formula	space group	functional	result
AlO3Si	No. 162	DFT (r2SCAN)	volume of the unit cell 107.4 Å³; number of formula units Z 2; volume per atom 10.74 Å³
Mo4Ta	No. 69	SevenNet-l3i5 (machine-learned potential)	volume of the unit cell (Z = 4) 326.0 Å³
InMo3Se3	No. 176	PET-MAD-S 1.6 (machine-learned potential)	volume of the unit cell (Z = 2) 323.5 Å³
C3Ta2V	No. 174	r2SCAN+rVV10	volume of the unit cell (6 atoms) 66.86 Å³; volume per atom 11.14 Å³
BaZn2	No. 191	DFT (r2SCAN)	volume of the unit cell (3 atoms) 84.66 Å³
AlGaMgS4	R3m	PBE+D3(BJ)	volume of the unit cell (hexagonal axes, 21 atoms) 417.3 Å³; volume per atom 19.87 Å³
Li2IrN	P-3m1	DFT (r2SCAN)	volume of the unit cell (4 atoms) 52.04 Å³
PbSe2Zn	No. 123	SOGGA	volume of the unit cell (4 atoms) 93.69 Å³
AsBMg4Se4	No. 156	r2SCAN+rVV10	volume of the unit cell 1506 Å³; number of atoms in the cell 80
Si7Sn	No. 12	DFT (r2SCAN)	volume of the unit cell 694.1 Å³; number of formula units Z 4
F6Rb2Th	No. 189	DFT (r2SCAN)	volume of the unit cell 156.1 Å³; number of formula units Z 1; volume per atom 17.34 Å³
CeYS2	R-3m	DFT (r2SCAN)	volume of the unit cell (hexagonal axes, Z = 3) 271.9 Å³; volume per atom 22.66 Å³
AuIrNb6	No. 200	DFT (r2SCAN)	volume of the unit cell 139.0 Å³; number of formula units Z 1; volume per atom 17.38 Å³
Tl2Te	P-3m1	DFT (PBEsol)	volume of the unit cell 101.0 Å³; number of atoms in the cell 3
Br6CaK2Mn	No. 148	r2SCAN+U+rVV10	volume of the unit cell (hexagonal axes, Z = 3) 941.7 Å³; volume per atom 31.39 Å³
GaInO4Sr	No. 74	hybrid DFT (HSE06)	volume of the unit cell 384.0 Å³; number of formula units Z 4
Ag3PTe4	No. 31	DFT (r2SCAN)	volume of the unit cell 486.6 Å³; number of formula units Z 2
As15BiGa16	No. 115	r2SCANh	volume of the unit cell (32 atoms) 739.2 Å³
NiTi2W3	No. 5	DFT (r2SCAN)	volume of the unit cell 184.7 Å³; number of formula units Z 2
Br4KNaTl2	No. 10	mBEEF	volume of the unit cell (8 atoms) 283.6 Å³; volume per atom 35.45 Å³
cubic perovskite O3PbSn	-	LAK	volume of the unit cell 68.83 Å³; number of formula units Z 1
O8TaTiV2	No. 6	DFT (r2SCAN)	volume of the unit cell (Z = 1) 127.7 Å³
BaPtSr	No. 166	vdW-DF-cx	volume of the unit cell (hexagonal axes, Z = 6) 711.9 Å³
beta-Ge3N4	-	PET-OMAD-S+D3(BJ) (machine-learned potential)	volume of the unit cell 170.9 Å³; number of atoms in the cell 14
Ag3Ga4	No. 12	DFT (r2SCAN)	volume of the unit cell 251.2 Å³; number of atoms in the cell 14
ferroelectric orthorhombic O2Zr	-	MACE-MPA-0 (machine-learned potential)	volume of the unit cell (Z = 4) 141.8 Å³; volume per atom 11.82 Å³
GeSiTiZr	No. 6	DFT (PBE)	volume of the unit cell 136.8 Å³; number of formula units Z 2
Cd2HgSTe2	No. 44	MACE-MPA-0 (machine-learned potential)	volume of the unit cell 398.6 Å³; number of formula units Z 2; volume per atom 33.22 Å³
BaC2MgO6	No. 167	r2SCAN+rVV10	volume of the unit cell (hexagonal axes) 720.0 Å³; number of formula units Z 6
ILaO4P2	No. 123	DFT (LDA)	volume of the unit cell (8 atoms) 117.1 Å³
Hg3I2Te2	No. 199	vdW-DF-cx	volume of the unit cell (28 atoms) 935.9 Å³
SiS2	Pna21	DFT (PBEsol)	volume of the unit cell 257.5 Å³; number of atoms in the cell 12